Calculated properties

DFT-r2SCAN predicts that La$_2$Pd$_2$O$_5$ [P4$_2$/m] has a minimum Pd–O interatomic distance of 2.03 angstrom and a minimum La–O interatomic distance of 2.37 angstrom.